First-principles data

Within r2SCAN, with independent particles, TiV3 (Fm-3m, cubic) is found to have a film's extinction coefficient k at 248 nm of 3.25 and a film's refractive index n at 248 nm of 1.22. Within r²SCAN, SbB2O4F (P32, trigonal) is found to have a rms displacement along one axis at 0 K (Sb) of 0.034 Å, a rms displacement along one axis at 0 K (B) of 0.050 Å, a rms displacement along one axis at 0 K (O) of 0.053 Å and a rms displacement along one axis at 0 K (F) of 0.067 Å. LaPtZn (P-62m, hexagonal) was studied in r²SCAN, where its electrons per atom (filled shells, Zn 3d) equals 10 and its band centre from the Fermi level (filled shells, Zn 3d) equals -7.28 eV. SrScNi (Cmcm) was studied in r²SCAN, where its volume equals 27 Å³ per atom. Within r²SCAN, CrFeCoGe (Imm2) is found to have a quadrupole coupling size (Ge) of 6.37 MHz and a highest NQR line (Ge) of 0.994 MHz. A S-on-O substitution (S_O) in Ca4IrO6 (R-3c, rhombohedral) (1 out of 24) was studied in r2SCAN+D3(BJ)-ATM, where its net spin moment of the cell equals 4 μB and its largest spin moment on one atom equals 0.529 μB. Within BLYP, KTl2AlF6 (Fm-3m, cubic) is found to have a hole mass (harmonic mean over directions) of 1.293 m_e. Within r2SCAN+rVV10, Li2Ge3I8 (C2/m, monoclinic) is found to have a mean Bader charge (Li) of 0.90 e, a mean Bader charge (Ge) of 0.76 e and a mean Bader charge (I) of -0.51 e.